Computed values

| formula | symmetry | case | method | remark | result |
|---|---|---|---|---|---|
| As$_{22}$Ba$_{13}$Si$_{6}$Sn$_{8}$ | I$\bar{4}$2m, no. 121 | samarium-on-tin substitution | HSE06 | 4f levels left out | trap level E$_{t}$ − E$_{v}$ (+/0) 0.90 eV; trap depth E$_{c}$ − E$_{t}$ (+/0) 0.28 eV; trap level E$_{t}$ − E$_{v}$ (0/−) 1.01 eV; trap depth E$_{c}$ − E$_{t}$ (0/−) 0.17 eV |
| C$_{10}$H$_{22}$MnN$_{4}$O$_{16}$P$_{4}$ | P$\bar{1}$, no. 2 | - | r2SCAN+U+rVV10 | - | mean Mn spin moment together with the spin it induces in its surroundings 5 μB |
| CuMnS$_{4}$Zn$_{2}$ | I$\bar{4}$2m, no. 121 | - | r2SCAN + SOC | - | m$_{orb}$(Cu) for M ∥ c 0.023 μB; m$_{orb}$(Cu) for M ∥ a 0.035 μB |
| Ba6P3O | Cmc21 | - | r2SCAN+rVV10 | - | bulk elastic modulus 30 GPa |
| HfIr$_{2}$LaSc | I$\bar{4}$m2, no. 119 | - | r2SCAN | - | absolute value of eQV_zz/h at the scandium nucleus 13.3 MHz; highest Sc NQR frequency 2.85 MHz; V$_{zz}$(Hf) 10.8 ×10²¹ V/m²; EFG asymmetry parameter η at the Hf site 0.00; absolute value of eQV_zz/h at the hafnium nucleus 883 MHz; highest Hf NQR frequency 189 MHz |
| rutile (O$_{2}$Ti) | - | cobalt-on-titanium substitution | r2SCAN with HSE06 band edges | - | zero-phonon transition energy for electron capture by the q = 0 defect 2.41 eV; structural relaxation energy after a defect of charge 0 captures an electron 0.56 eV; average vibrational quantum for electron capture by a centre of charge 0 79 meV; Huang–Rhys factor S (lower bound, electron capture, q = 0) 7.0; classical activation energy for non-radiative electron capture by a centre of charge 0 1.55 eV; emission maximum assuming radiative electron capture by a center of charge 0 1.86 eV |
| CaIn$_{4}$Ir(001) surface | Pmma, no. 51 | outermost layer Ca, subsurface 2 In | r2SCAN | - | surface energy per unit area 0.93 J/m² |
| amorphous Si74N26 at 2.586 g/cm³ | - | - | r2SCAN with HSE06's shift | a learned potential made the glass; this method failed a lab check: refractive index | refractive index at a wavelength of 633 nm 3.722 |